Computed values

With r2SCAN+rVV10, we obtain for amorphous silicon calcium oxynitride (Si₀.₆₆Ca₀.₃₄O₁.₄₉₂N₀.₁₁₂) (remark: a learned potential made the glass) an average BEC of Ca of 2.36 e, an average BEC of N of -2.03 e, an average BEC of O of -1.75 e and an average BEC of Si of 3.08 e.

With r2SCAN+rVV10, we obtain for a-Ta₀.₅₆Nb₀.₃Ge₀.₁₄Ox (remark: a learned potential made the glass) an average BEC of Ge of 4.01 e, an average BEC of Nb of 6.12 e, an average BEC of O of -2.46 e and an average BEC of Ta of 6.27 e.

With r2SCAN+rVV10, we obtain for amorphous Zn65W20Ga15 oxide (remark: a learned potential made the glass) an average BEC of Ga of 2.94 e, an average BEC of O of -1.94 e, an average BEC of W of 4.96 e and an average BEC of Zn of 2.20 e.

Calculations on amorphous Hf73Nb17La10 oxide with r2SCAN+rVV10 (remark: a learned potential made the glass) yield an average BEC of Hf of 5.05 e, an average BEC of La of 4.42 e, an average BEC of Nb of 5.77 e and an average BEC of O of -2.51 e.

Calculations on amorphous aluminum silicon oxynitride (Al₀.₇₆Si₀.₂₄O₀.₈₆₁N₀.₅₀₆) with r2SCAN+rVV10 (remark: a learned potential made the glass) yield an average BEC of Al of 2.75 e, an average BEC of N of -2.26 e, an average BEC of O of -1.95 e and an average BEC of Si of 3.10 e.

Calculations on a-Ti₀.₆₇Nb₀.₁₇Ga₀.₀₉Zr₀.₀₇Ox with r2SCAN+rVV10 (remark: a learned potential made the glass) yield an average BEC of Ga of 3.53 e, an average BEC of Nb of 6.25 e, an average BEC of O of -2.59 e, an average BEC of Ti of 5.23 e and an average BEC of Zr of 5.54 e.

With r2SCAN+rVV10, we obtain for a-As₀.₅Se₀.₃₃Ga₀.₁₇ (remark: a learned potential made the glass) an average BEC of As of 0.33 e, an average BEC of Ga of 2.59 e and an average BEC of Se of -1.81 e.

Calculations on a-Zn₀.₆₂In₀.₂Ga₀.₁₃Sn₀.₀₅Ox with r2SCAN+rVV10 (remark: a learned potential made the glass) yield an average BEC of Ga of 2.90 e, an average BEC of In of 3.17 e, an average BEC of O of -2.07 e, an average BEC of Sn of 3.97 e and an average BEC of Zn of 2.12 e.